Computed values

PdGe₂O₆ (space group P4₂/mnm), temperature: 300, grain: 20, mass of: Pd, mass: 54.9 by Boltzmann equation in r2SCAN, with Pd's mass set to 54.9 -> relative coherence contribution to the lattice thermal conductivity at 300 K (BTE, r2SCAN, one element's mass changed) 1.37 %, r2SCAN BTE 4ph share of heat-carrying phonon scattering at T = 300 K with mass substitution on one element 4.9 %, Λ50 at 300 K (phonon BTE, r2SCAN, mass of one element changed) 84.6 nm, κL along a at 300 K (BTE, r2SCAN, one element's mass modified) 30.13 W/mK, κL along b at 300 K (r2SCAN, phonon BTE, modified mass for one element) 30.13 W/mK, c-axis lattice thermal conductivity at 300 K from the Boltzmann transport equation in r2SCAN with the atomic mass of one element altered 40.33 W/mK
MgKAs (space group P4/nmm), temperature: 300, mass of: K, mass: 133.0 by Boltzmann equation in r2SCAN, with K's mass set to 133 -> relative coherence contribution to the lattice thermal conductivity at 300 K (BTE, r2SCAN, one element's mass changed) 2.13 %, r2SCAN BTE 4ph share of heat-carrying phonon scattering at T = 300 K with mass substitution on one element 8.4 %, Λ50 at 300 K (phonon BTE, r2SCAN, mass of one element changed) 40.2 nm, κL along a at 300 K (BTE, r2SCAN, one element's mass modified) 3.44 W/mK, κL along b at 300 K (r2SCAN, phonon BTE, modified mass for one element) 3.44 W/mK, c-axis lattice thermal conductivity at 300 K from the Boltzmann transport equation in r2SCAN with the atomic mass of one element altered 1.25 W/mK
HfTeSe₄ (space group P2/m), temperature: 300, mass of: Te, mass: 178.5 by Boltzmann equation in r2SCAN+rVV10, with Te's mass set to 178.5 -> relative coherence contribution to the lattice thermal conductivity at 300 K (BTE, r2SCAN, one element's mass changed) 3.07 %, r2SCAN BTE 4ph share of heat-carrying phonon scattering at T = 300 K with mass substitution on one element 10.0 %, Λ50 at 300 K (phonon BTE, r2SCAN, mass of one element changed) 60.7 nm, κL along a at 300 K (BTE, r2SCAN, one element's mass modified) 1.33 W/mK, κL along b at 300 K (r2SCAN, phonon BTE, modified mass for one element) 5.98 W/mK, c-axis lattice thermal conductivity at 300 K from the Boltzmann transport equation in r2SCAN with the atomic mass of one element altered 5.96 W/mK
Al2SnTe (space group I-42d), temperature: 300, mass of: Al, mass: 69.7 by Boltzmann equation in r2SCAN+rVV10, with Al's mass set to 69.7 -> relative coherence contribution to the lattice thermal conductivity at 300 K (BTE, r2SCAN, one element's mass changed) 1.32 %, r2SCAN BTE 4ph share of heat-carrying phonon scattering at T = 300 K with mass substitution on one element 12.6 %, Λ50 at 300 K (phonon BTE, r2SCAN, mass of one element changed) 215.0 nm, κL along a at 300 K (BTE, r2SCAN, one element's mass modified) 12.93 W/mK, κL along b at 300 K (r2SCAN, phonon BTE, modified mass for one element) 12.93 W/mK, c-axis lattice thermal conductivity at 300 K from the Boltzmann transport equation in r2SCAN with the atomic mass of one element altered 11.37 W/mK
GaAl3O6 (space group R3), temperature: 300, grain: 20, mass of: Ga, mass: 27.0 by Boltzmann equation in r2SCAN, with Ga's mass set to 27 -> relative coherence contribution to the lattice thermal conductivity at 300 K (BTE, r2SCAN, one element's mass changed) 2.18 %, r2SCAN BTE 4ph share of heat-carrying phonon scattering at T = 300 K with mass substitution on one element 3.1 %, Λ50 at 300 K (phonon BTE, r2SCAN, mass of one element changed) 49.0 nm, κL along a at 300 K (BTE, r2SCAN, one element's mass modified) 26.16 W/mK, κL along b at 300 K (r2SCAN, phonon BTE, modified mass for one element) 26.16 W/mK, c-axis lattice thermal conductivity at 300 K from the Boltzmann transport equation in r2SCAN with the atomic mass of one element altered 27.37 W/mK
Zn₂CdS₃ (space group Cmc2₁), temperature: 300, mass of: Cd, mass: 200.6 by Boltzmann equation in r2SCAN, with Cd's mass set to 200.6 -> relative coherence contribution to the lattice thermal conductivity at 300 K (BTE, r2SCAN, one element's mass changed) 1.00 %, r2SCAN BTE 4ph share of heat-carrying phonon scattering at T = 300 K with mass substitution on one element 14.0 %, Λ50 at 300 K (phonon BTE, r2SCAN, mass of one element changed) 377.1 nm, κL along a at 300 K (BTE, r2SCAN, one element's mass modified) 7.96 W/mK, κL along b at 300 K (r2SCAN, phonon BTE, modified mass for one element) 8.27 W/mK, c-axis lattice thermal conductivity at 300 K from the Boltzmann transport equation in r2SCAN with the atomic mass of one element altered 8.08 W/mK